Computed values

lanthanum tungsten carbide (La2W2C3) (#12) by DFT (r2SCAN) → permittivity at 633 nm (ε1) -1.7, permittivity at 633 nm (ε2) 14
Ge2SbSe3 (#11) by r2SCAN+rVV10 (remark: without LO-TO splitting) → top optical phonon 260 cm-1
CuCr2S4 (I41/amd) by DFT (PBEsol) → lattice constant a 6.851 Å, lattice constant c 9.670 Å, density 4.328 g/cm³, mean distance to the nearest neighbour 2.259 Å, shortest distance from S to its first shell of neighbours 2.223 Å, longest distance from S to its first shell of neighbours 2.350 Å
ThNCl (P4/nmm), at 300 K by DFT (r2SCAN) → frequency below which heat is carried in 100 nm grains (50%) 122 cm-1, frequency below which heat is carried in 100 nm grains (90%) 446 cm-1
LaAg4Ga (F-43m) by DFT (r2SCAN) → mean Bader charge (La) 1.54 e, mean Bader charge (Ag) -0.30 e, mean Bader charge (Ga) -0.35 e
D1a WNi4, calculated at 300 K by DFT (r2SCAN) → cubic forces at classical thermal displacements percent of harmonic 14, four phonon percent of heat carrying phonons scattering 5, tunnelling percent of conductivity 1
RbKPS4 (#11) by r2SCAN+rVV10 → nearest neighbours (P–S) 2.00 Å, nearest neighbours (K–S) 3.21 Å, nearest neighbours (Rb–S) 3.27 Å
CoAl6Ge2 (P-62c) by DFT (r2SCAN) (remark: doubtful: a label or description may not fit the structure that was computed) → energy relative to the P-62m order with 50% unlike pairs 191.8 meV/atom
lanthanum bismuth iron oxide (LaBi4Fe5O15) (#1) by r2SCAN+U → hole mass (at 4° from a) 2.5 m_e, hole mass (at 29° from [011]) 6.3 m_e, hole mass (at 38° from [01−1]) 10 m_e
amorphous Si22.9Al11.6Zr4.3O40.4N20.8 by r2SCAN+rVV10 (remark: a learned potential made the glass) → density 3.17 g/cm³
BiP2O7 (P21/c) by DFT (r2SCAN) → mean Bader basin volume (Bi) 15.7 Å³, mean Bader basin volume (P) 2.9 Å³, mean Bader basin volume (O) 16.7 Å³
silver gold selenide (AgAuSe) (#9) by r2SCAN+rVV10 → mean Bader basin volume (Ag) 22.1 Å³, mean Bader basin volume (Au) 26.2 Å³, mean Bader basin volume (Se) 25.9 Å³
As4Te3 (#166) by r2SCAN+rVV10 → electrons per atom (filled shells, As 4s) 1.9, band centre from the Fermi level (filled shells, As 4s) -11.18 eV, electrons per atom (filled shells, As 4p) 3.1, band centre from the Fermi level (filled shells, As 4p) -4.25 eV, electrons per atom (filled shells, Te 5s) 1.9, band centre from the Fermi level (filled shells, Te 5s) -11.72 eV
B8 barium oxide by DFT (PBEsol) → elastic constant C33 171.2 GPa, elastic constant C44 26.02 GPa, Poisson's ratio (Hill average) 0.323, longitudinal speed of sound in a polycrystal 4.312 km/s, transverse speed of sound in a polycrystal 2.204 km/s, elastic Debye temperature 270.2 K; vs measured: BaO (NaCl type, Fm-3m): Debye temperature 291 K (from elastic constants); BaO (rock salt, Fm-3m): Poisson's ratio 0.282 (280 K, adiabatic, Hill average of single-crystal constants, ultrasonic pulse), longitudinal speed of sound 4.489 km/s (280 K, adiabatic, Hill average of single-crystal constants, ultrasonic pulse), transverse speed of sound 2.43 km/s (298 K, adiabatic, Hill average of single-crystal constants, ultrasonic pulse)
PtSnF6 (C2/m), at 300 K by r2SCAN+rVV10 → cubic forces at classical thermal displacements percent of harmonic 19, four phonon percent of heat carrying phonons scattering 23, tunnelling percent of conductivity 10
anti-PbCl2-type cesium sulfide by r2SCAN+rVV10 and r2SCAN → electron Frohlich coupling 2.28, electron polaron binding 53 meV, electron polaron mass 0.52 m_e, mean longitudinal polar phonon 22 meV
filled skutterudite ThOs4As12, conduction-band electrons by HSE06 + spin-orbit coupling → Seebeck coefficient at 600 K (doping 1e+18 per cm³) -614 μV/K, Seebeck coefficient at 600 K (doping 1e+19 per cm³) -524 μV/K, Seebeck coefficient at 600 K (doping 1e+20 per cm³) -328 μV/K, Seebeck coefficient at 600 K (doping 1e+21 per cm³) -144 μV/K
amorphous Si25.4Ba9.2Al2.2O63.2 by r2SCAN+rVV10 (remark: a learned potential made the glass) → electronic dielectric constant 2.44, static dielectric constant 7.19
magnesium silver tin telluride (MgAg2SnTe4) (#82), uniaxially strained by +2.4% along [100], zero transverse strain by MACE-MPA-0 (machine-learned potential) → lowest optical phonon at the zone centre (negative if imaginary) 32.24 cm⁻¹
stephanite (Ag5SbS4), holes by r2SCAN + spin-orbit coupling (remark: The undoped crystal's own electrons and holes change the coefficient by 10 μV/K or more up to 10¹⁸ per cm³ at 900 K, and the second set's often at heavier doping and lower temperature too. Those values hang on the gap, and on giving electrons and holes the same relaxation time. r2SCAN usually makes a gap too narrow. HSE06 gives these bands a gap of 1.54 eV) → Seebeck coefficient at 600 K (doping 1e+18 per cm³) 690 μV/K, Seebeck coefficient at 600 K (doping 1e+19 per cm³) 492 μV/K, Seebeck coefficient at 600 K (doping 1e+20 per cm³) 296 μV/K, Seebeck coefficient at 600 K (doping 1e+21 per cm³) 109 μV/K
Zr-Mn-Ir compound Zr4MnIr3 (#139) by DFT (r2SCAN) → magnon bandwidth 162 meV
Co-In-Al compound Co3InAl2 (#123) by PBEsol+SOC → density of states within about 0.2 eV of the Fermi level 0.497 states/eV per atom
iron cobalt germanide (Fe5Co4Ge) (#65), (100)-oriented surface by DFT (r2SCAN) → surface energy 2.38 J/m2
Ba2HfSe2S2 (I4/mmm), N on S's site by r2SCAN+rVV10 with HSE06 band edges (remark: further charges may be stable) → transition level above valence band (0/-1) 0.61 eV, transition level below conduction band (0/-1) 0.80 eV